Computed values

Task: estimate the PBEsol result for Fe2Ni in Immm (under biaxial strain of +2% in the (010) plane).
Answer: d_max from Ni to its first coordination shell 2.662 Å and εzz (z normal to the (010) plane) -3.034 %